LDA+U+SOC predicts that RbGdSeS [P2/m] (remark: another spin order may be lower) has a net magnetisation per formula unit of 6.95 Bohr magnetons.
r2SCAN meta-GGA gives TbRuCu [#74] (remark: 4f moments left out) a net moment per formula unit of 0.00 μB.
r2SCAN meta-GGA gives K$_{2}$Mn$_{2}$Nb$_{4}$O$_{13}$ [#12] a total magnetic moment per formula unit of 0.00 μB.
r2SCAN+rVV10 gives BiGaTiS$_{5}$ [#99] a total spin moment of 0.00 μB/formula unit.
r2SCAN meta-GGA gives Mg2Ag [I4/mmm] a total magnetic moment of 0.00 μB per formula unit.
r2SCAN+rVV10 predicts that KHS [I4/m] has a magnetic moment per formula unit of 0.00 μB.
r2SCAN+rVV10 predicts that KNa$_{2}$Sb [#225] has a magnetic moment of 0.00 μB/formula unit.
r2SCAN0 predicts that La4Ni3O10 [Cmce] has a magnetic moment per formula unit of 4.00 μB.
r2SCAN meta-GGA gives kagome FeSn [#191] a net moment of 2.39 μB/formula unit.
r2SCAN+U gives ZrMoO$_{4}$ [#141] a magnetic moment of 2.00 μB/formula unit.
PBEsol+SOC predicts that MnFeAuC [#10] (remark: another spin order may be lower) has a magnetic moment of 4.27 μB/formula unit.
WC gives Sc$_{2}$FeRu [#123] (remark: another spin order may be lower) a magnetic moment of 1.10 μB/formula unit.
GGA-PBEsol predicts that VMoMnGe [#216] (remark: not the ground state) has a total spin moment of 0.69 μB per formula unit.
r2SCAN+U predicts that Na$_{3}$Mg$_{2}$NpO$_{6}$ [#12] has a net moment of 2.00 μB/formula unit.
r2SCAN meta-GGA gives Nb2Cr3Fe [R-3m] a total spin moment per formula unit of 0.00 μB.
r2SCAN meta-GGA predicts that Pb2MoO5 [C2/m] has a net magnetisation per formula unit of 0.00 Bohr magnetons.
r2SCAN+U gives Zn$_{2}$V$_{3}$O$_{8}$ [#186] a total spin moment per formula unit of 3.00 μB.
r2SCAN+rVV10 gives ScSbO$_{4}$ [#65] a magnetic moment per formula unit of 0.00 μB.
revTPSS predicts that La$_{3}$S$_{4}$ [#220] has a total magnetic moment of 0.00 μB/formula unit.
GGA-PBEsol predicts that CoPtAsI [#156] has a net moment of 0.00 μB/formula unit.
r2SCAN+rVV10 predicts that Cs$_{2}$PtTe$_{2}$ [#12] has a total magnetic moment of 0.00 μB/formula unit.
r2SCAN meta-GGA predicts that Tl$_{2}$MnSe$_{4}$ [#82] has a total spin moment of 0.00 μB per formula unit.
r2SCAN meta-GGA predicts that CaB$_{2}$O$_{4}$ [#97] has a net moment of 0.00 μB/formula unit.
r2SCAN+U gives Ba2Fe2As4O11 [I4/mcm] a total spin moment of 0.00 μB/formula unit.
r2SCAN meta-GGA gives MoAlGe [Fdd2] a net magnetisation per formula unit of 0.00 Bohr magnetons.
r2SCAN meta-GGA gives CoO2 [Pnnm] a net magnetisation per formula unit of 1.00 Bohr magnetons.
GGA-PBE gives MnRuPtNi9 [P4mm] (remark: another spin order may be lower) a total magnetic moment of 9.43 μB per formula unit.
DFT-LDA predicts that Pd3Ni5 [P4/mmm] has a net magnetic moment of 4.2 μB per formula unit.
HSE06 hybrid DFT predicts that wurtzite CuI [#186] has a net moment of 0.00 μB/formula unit.
r2SCAN meta-GGA predicts that Ti2Ag3 [C2/m] (remark: doubtful: two programs disagree under PBEsol; another spin order may be lower) has a magnetic moment per formula unit of 3.31 μB.
r2SCAN meta-GGA predicts that YNiSn [#62] has a total moment μ$_{tot}$ of 0.00 μB per formula unit.
HSEsol gives K$_{2}$PdAs$_{2}$ [#63] a total magnetic moment of 0.00 μB/formula unit.